First-principles data

Within DFT (r2SCAN), Ca2Ni3RuGe4 (space group P-4m2) is found to have a formation energy of -0.6 eV per atom.

Within DFT (r2SCAN), YPtSi2 (space group Immm, #71) is found to have a formation energy of -1.0 eV per atom.

Within vdW-DF-cx, Ba4Ga4SnSe12 (space group P-421c, #114) is found to have a formation energy of -1.2 eV per atom.

Within DFT-PBEsol, CoRu8 (space group I4/mmm) is found to have a formation energy of 0.1 eV per atom.

Within hybrid DFT (HSE06), Zn2GeSiP4 (space group I-4, #82) is found to have a formation energy of -0.3 eV per atom.

Ru2PdPtO8 (space group Immm, #71) was studied in MS0, where its formation energy equals -0.9 eV per atom.

ZrMo2Se8 (space group C2/m) was studied in DFT (r2SCAN) (remark: doubtful: it includes the strain energy of another functional's geometry), where its formation energy equals -0.5 eV per atom.

Within DFT (r2SCAN), Hf4CN2 (space group I4/mmm) is found to have a formation energy of -1.4 eV per atom.

As measured, HfN (Fm-3m) has a formation enthalpy of -373.6 kJ/mol (298.15 K). Within DFT (r2SCAN), hafnium nitride (space group P63/mmc, #194) is found to have a formation energy of -1.9 eV per atom.

Within DFT (r2SCAN), Ba3WInP4 (space group P6322, #182) is found to have a formation energy of -0.7 eV per atom.

Ag3RuCl6 (space group C2/m, #12) was studied in r2SCAN+rVV10, where its formation energy equals -0.7 eV per atom.

Na4Np3ZrS8 (space group R-3m, #166) was studied in DFT (r2SCAN), where its formation energy equals -1.9 eV per atom.